{"formula": "Zn2Mn3Cr4SbSe3S5", "sg": "P31m", "xc": "DFT (r2SCAN)", "remark": "the magnetic order is undecided", "total magnetic moment [μB per formula unit]": 29.99}
{"formula": "tetragonal rubidium manganese iodide (Rb2MnI4)", "sg": "I4/mmm, tetragonal", "xc": "TASK", "remark": "not the ground state", "total magnetic moment [μB per formula unit]": 5.00}
{"formula": "cubic O13 Si3 Sr4 Zn3", "sg": "P-43n, cubic", "xc": "DFT (r2SCAN)", "total magnetic moment [μB per formula unit]": 0.00}
{"formula": "orthorhombic thallium copper selenide (TlCuSe)", "sg": "Cmcm, orthorhombic", "xc": "DFT (r2SCAN)", "total magnetic moment [μB per formula unit]": 0.00}
{"formula": "monoclinic F1 Mn1 Ni1 O4 P1", "sg": "C2/c, monoclinic", "xc": "PBE+U", "total magnetic moment [μB per formula unit]": 0.00}
{"formula": "tetragonal manganese iron selenide (MnFe3Se4)", "sg": "P-42m, tetragonal", "xc": "hybrid DFT (HSE06)", "remark": "another spin order may be lower", "total magnetic moment [μB per formula unit]": 1.00}
{"formula": "cubic lutetium thallium boride (LuTl3B)", "sg": "Pm-3m, cubic", "xc": "DFT (r2SCAN)", "total magnetic moment [μB per formula unit]": 0.00}
{"formula": "zinc-blende BN", "xc": "hybrid DFT (HSE06)", "total magnetic moment [μB per formula unit]": 0.00}
{"formula": "TiVNi", "sg": "Cmcm", "xc": "DFT (r2SCAN)", "total magnetic moment [μB per formula unit]": 1.09}
{"formula": "cubic plutonium silicide (PuSi3)", "sg": "Pm-3m, cubic", "xc": "PBEsol+SOC", "remark": "not the ground state; doubtful", "total magnetic moment [μB per formula unit]": 3.10}
{"formula": "Sc4Ti3ReN8", "sg": "R-3m", "xc": "DFT (r2SCAN)", "total magnetic moment [μB per formula unit]": 0.00}
{"formula": "monoclinic Li4 O6 Sb1 Sc1", "sg": "C2, monoclinic", "xc": "DFT (r2SCAN)", "total magnetic moment [μB per formula unit]": 0.00}
{"formula": "trigonal cesium lithium osmium chloride (CsLiOsCl6)", "sg": "P312, trigonal", "xc": "r²SCAN+rVV10", "total magnetic moment [μB per formula unit]": 2.00}
{"formula": "tetragonal titanium aluminum silicide (Ti5Al4Si)", "sg": "P4/m, tetragonal", "xc": "DFT (r2SCAN)", "total magnetic moment [μB per formula unit]": 0.00}
{"formula": "Zr2Te4O11Cl2", "sg": "P-1", "xc": "r²SCAN+rVV10", "total magnetic moment [μB per formula unit]": 0.00}
{"formula": "trigonal Al2 Bi1 Mo2 O12 Sm1", "sg": "P-3, trigonal", "xc": "r²SCAN+U", "remark": "4f moments left out", "total magnetic moment [μB per formula unit]": 0.00}